Calculated properties

Q: What does r²SCAN give for Y3SnCN [P-3m1]?
A: The transport spin polarization is 2 %.

Q: What does PET-OMAD-S (machine-learned potential) give for InAl5As3P3 [P3m1]?
A: The lowest zone-center optical phonon frequency (negative if imaginary) is 35.38 cm-1.

Q: What does PBEsol give for PbSe2 [Pa-3]?
A: The lowest zone-center optical phonon frequency (negative if imaginary) is 12.80 cm-1, the lattice thermal conductivity at 300 K, averaged over x, y and z is 0.518 W m⁻¹ K⁻¹ and the Tr(κL)/3 at 300 K with zero isotopic mass variance is 0.518 W m⁻¹ K⁻¹.

Q: What does r2SCAN+rVV10 give for K2Nd2US6 [C2/m]?
A: The electron density-of-states effective mass is 4.4 m_e, the CB effective density of states at 300 K is 2.3e+20 cm⁻³, the splitting between the lowest CB and the next like-spin CB is 0.24 eV, the mh* is 19 m_e, the DOS effective mass m*_DOS (holes) is 10 m_e and the Nv at 300 K is 8.3e+20 cm⁻³.